Simulation summary

compound & space group & case & theory & remark & result \\
\hline
Nb2TaIn2S6 & R32 & - & r²SCAN+rVV10 & - & imaginary part of the interband dielectric function at 0.5 eV 2.3; imaginary part of the interband dielectric function at 0.75 eV 3.7; imaginary part of the interband dielectric function at 1 eV 5.0; imaginary part of the interband dielectric function at 1.25 eV 2.1; imaginary part of the interband dielectric function at 1.5 eV 4.9; imaginary part of the interband dielectric function at 2 eV 8.3 \\
Sn2AgCa8 & C2/m & - & r2SCAN meta-GGA & - & stiffness matrix element C44 24.7 GPa; stiffness matrix element C55 8.9 GPa; stiffness matrix element C66 28.3 GPa; stiffness matrix element C15 -7.3 GPa; stiffness matrix element C25 2.4 GPa; stiffness matrix element C35 -2.2 GPa \\
GaZn2AgSe4 & I-42m & - & HSE06 hybrid DFT & - & ion-clamped dielectric constant 6.53; optical refractive index 2.56; optical anisotropy Δn 0.007; reflectance R (hν < Eg) 0.191; clamped-ion polarisability 29.4 Å³ per formula unit \\
ordered CrTeI0.5Cl0.5 & Pmm2 & - & r²SCAN+rVV10 & - & DOS at EF with SOC 0.19 per eV per atom \\
GaLiCsF5 & C2/c & - & r²SCAN+rVV10 & - & magnetic moment per atom 0.00 μB per atom \\
CoCu2 & Cmcm & - & r2SCAN meta-GGA & - & stiffness matrix element C11 244 GPa; stiffness matrix element C12 163 GPa; stiffness matrix element C13 84.8 GPa; stiffness matrix element C22 258 GPa; stiffness matrix element C23 104 GPa; stiffness matrix element C33 294 GPa \\
Cr7Ge & Pm-3 & +1% biaxial strain in the (001) plane, other dimensions held & PET-OMat-S (machine-learned potential) & - & E_strain 3.598 meV per atom; avg. in-plane stress (+ = tension) 4.781 GPa \\
SnCdSbP & Cc & holes & HSE06 + SOC & - & highest power factor normalised by the relaxation time at 300 K 6.0 ×10¹⁰ W/(m K² s); highest power factor normalised by the relaxation time at 600 K 21 ×10¹⁰ W/(m K² s); highest power factor normalised by the relaxation time at 900 K 40 ×10¹⁰ W/(m K² s) \\
BiPd4Sr2As3 & P-4m2 & - & r2SCAN meta-GGA & - & dNN(Pd–As) 2.46 Å; dNN(Pd–Bi) 2.73 Å; dNN(Sr–Pd) 3.34 Å \\
Ca2Ni2Ga3 & C2/m & - & GAM & - & N(E) within ~0.2 eV of EF 0.469 states/eV per atom \\
Sc6As3TeSe2 & C2/m & - & r2SCAN meta-GGA & without LO-TO splitting & maximum zone-center phonon frequency (no LO-TO splitting) 275 cm-1 \\
GdB6 on GaN(10-10) & - & - & r2SCAN meta-GGA & - & energy per unit interface area 1.52 J m⁻² \\
Pt6NiMo & P4/mmm & - & r2SCAN meta-GGA & - & magnetic moment per atom 0.05 μB per atom \\
ScLaSe3 & Pnma & at 600 K & r²SCAN+rVV10 & - & cubic-to-harmonic force ratio in percent at classical thermal displacements 24; Γ_4ph as a percentage of Γ_total for heat-carrying phonons 15; coherence contribution to lattice thermal conductivity in percent 30 \\
tetragonal AlInAs2(100) [zincblende (110)]/tetragonal InGaAs2(100) [zincblende (110)] stack & - & - & HSE06 hybrid DFT & not checked against measurements & valence band offset ΔEv (positive if lower in the substrate) -0.24 eV; conduction band offset ΔEc (positive if lower in the substrate) 0.58 eV \\
AlMoRh2 & P4/mmm & - & r2SCAN meta-GGA & - & stiffness matrix element C11 483 GPa; stiffness matrix element C12 106 GPa; stiffness matrix element C13 177 GPa; stiffness matrix element C33 385 GPa; stiffness matrix element C44 173 GPa; stiffness matrix element C66 113 GPa \\
monoclinic HfO2 & P21/c & Si on Hf's site next to interstitial O & PBE0 & some electrons of Si_Hf–O_i(-4) may be the host's own; Si_Hf–O_i(-4) may not be converged & (2-/4-) transition level above the valence band 5.74 eV \\
MgAg2SiTe4 & I-42m & - & PET-OMat-S+D3(BJ) (machine-learned potential) & without LO-TO splitting & maximum zone-center phonon frequency (no LO-TO splitting) 353 cm-1 \\
wolframite-type TaGaO4 & P2/c & - & PET-OMat-S (machine-learned potential) & - & minimum optical phonon frequency ω_min at the Γ point (imaginary modes negative) 110.8 cm-1; average lattice thermal conductivity at 300 K 7.322 W m-1 K-1; average lattice thermal conductivity of the isotopically pure crystal at 300 K 7.337 W m-1 K-1 \\
Ba2PdPtSn4 & Amm2 & - & r2SCAN meta-GGA & metallic, and in good metals electrons carry most of the heat & B/G 2.81; longitudinal sound velocity 3.23 km/s; transverse wave speed cT 1.59 km/s; vm 1.78 km/s; Debye temperature TD 175 K; κL,min 0.39 W m-1 K-1 \\
MnP-type PtSi & - & - & AM05 & - & N(E) within ~0.4 eV of EF 0.247 states/eV per atom \\
ZrK2TeS2 & Cmcm & - & r²SCAN+rVV10 & - & energy separation ΔE to the next valence band 0.42 eV \\
Pd2KO3 & R-3m & - & r2SCAN meta-GGA & - & electron Fröhlich parameter αe 2.52; electron polaron binding energy 113 meV; Fröhlich polaron coupling constant for holes 2.06; hole polaron binding energy 90 meV; average ħω_LO 45 meV \\
half-Heusler PdMnSb & - & - & r2SCAN meta-GGA & - & volume-normalized absorption cross section of a small nanosphere in water (400–700 nm) 13 μm²/μm³; volume-normalized absorption cross section of a small nanosphere in water (700–1350 nm) 16 μm²/μm³ \\
Mo2WSe6 & P3m1 & CB electrons & HSE06 + SOC & - & Seebeck coefficient (1e+18 cm⁻³ doping, 300 K) -588 uV/K; Seebeck coefficient (1e+19 cm⁻³ doping, 300 K) -392 uV/K; Seebeck coefficient (1e+20 cm⁻³ doping, 300 K) -208 uV/K; Seebeck coefficient (1e+21 cm⁻³ doping, 300 K) -65 uV/K \\
TaYB4 & P6/mmm & - & r2SCAN meta-GGA & - & EPC constant λ 0.21; relative contribution of the three lowest phonon branches to λ 32 %; Tc 0.00 K; Tc (anisotropic) 0.00 K; renormalized Sommerfeld coefficient γ0(1 + λep) 2.4 mJ/(K² mol of formula units); spin-summed density of states at the Fermi energy 0.14 per eV per atom \\
ZnPdRhFe(110) slab & F-43m & 6.3 Å film & HSE06 hybrid DFT & doubtful: it includes the strain energy of another functional's geometry & specific surface energy 1.63 J m⁻² \\
In8ZnSr2 & P4/mmm & - & r2SCAN meta-GGA & - & bulk modulus B0 39 GPa \\
K2IrCl5·H2O & Pnma & - & r2SCAN meta-GGA & - & avg. on-site spring constant k of K 23 N/m; avg. on-site spring constant k of Ir 410 N/m; avg. on-site spring constant k of O 605 N/m; avg. on-site spring constant k of H 256 N/m; avg. on-site spring constant k of Cl 87 N/m \\
SnZn15S16 & I-43m & - & r²SCANh & - & calculated Eg^SOC 1.98 eV; ρ 4.13 g/cc; formation energy ΔEcp relative to the most competing phases 54 meV per atom \\
URb2O4 & I4/mmm & - & r2SCAN meta-GGA & - & non-SOC r2SCAN band gap 2.16 eV \\
Al2Au3Ti4 & C2/m & - & r2SCAN meta-GGA & - & orbital-resolved DOS at EF for Ti 3d (eV⁻¹ per Ti atom) 0.91; orbital-resolved DOS at EF for Au 5d (eV⁻¹ per Au atom) 0.090; orbital-resolved DOS at EF for Al 3p (eV⁻¹ per Al atom) 0.19 \\